DFT results

With r²SCAN, we obtain for rhombohedral YScAu4Zn2 in R-3m, No. 166 a width of hyperbolic range of 0.00 eV and a mean interband ε2 from 800 to 2500 nm of 29.